Simulation summary

We ran r2SCAN on CaRuPdGe2 [I-4m2, #119] and found that its cell volume V is 181.6 Å³ and its number of atoms in the cell is 10.

When BaFe2V2O8 [P1, #1] is calculated with PBE+U, the cell volume V (Z = 1) is 178.5 Å³ and the volume per atom is 13.73 Å³.

We ran SevenNet-0 (machine-learned potential) on rubidium aluminate (RbAlO2) [Pna2_1, #33] and found that its cell volume V is 258.6 Å³ and its number of formula units Z is 4.

We ran PBEsol on Zr3As [P63/mmc] and found that its cell volume V (8 atoms) is 156.0 Å³.

When PbBi2O4Br2 [C2/c, #15] is calculated with r²SCAN+rVV10, the cell volume V is 676.1 Å³ and the number of formula units Z is 4.

We ran PBEsol on Mg2Si2PSb3 [C2, #5] and found that its cell volume V is 435.3 Å³ and its number of atoms in the cell is 16.

When ordered Al0.75In0.25 [I4/mmm, #139] is calculated with PET-OMAD-S (machine-learned potential), the cell volume V is 149.2 Å³ and the number of atoms in the cell is 8.

When SrCaSn2O6 [P4/mmm] is calculated with PBE+U, the cell volume V (10 atoms) is 136.7 Å³.

When Ag2ZnSnS4 [Pmn21] is calculated with r²SCAN+rVV10, the cell volume V is 361.4 Å³ and the number of atoms in the cell is 16.

When Zr2VFe3 [R-3m, #166] is calculated with r2SCAN (remark: doubtful), the cell volume V (hexagonal axes, Z = 3) is 276.6 Å³.

When Ag12AuIn3 [P4/mmm] is calculated with SOGGA, the cell volume V (Z = 1) is 275.2 Å³ and the volume per atom is 17.20 Å³.

When Na2GeS3 [Aea2] is calculated with r2SCAN, the cell volume V (48 atoms) is 1123 Å³ and the volume per atom is 23.39 Å³.

When AuBiO2 [P3m1, #156] is calculated with MACE-MPA-0 (machine-learned potential) (remark: doubtful: it relaxed to a cell whose proportions differ from the given one's by over 8%), the cell volume V is 74.99 Å³ and the number of atoms in the cell is 4.

When Al3V3N8 [Pm, #6] is calculated with PBEsol, the cell volume V (14 atoms) is 168.4 Å³.

When SnGe2SSe2 [P3m1] is calculated with SOGGA11, the cell volume V (Z = 2) is 257.8 Å³ and the volume per atom is 21.48 Å³.

We ran HSE03 on TaNb7Mo4 [I4/mmm, #139] and found that its cell volume V is 406.5 Å³ and its number of formula units Z is 2.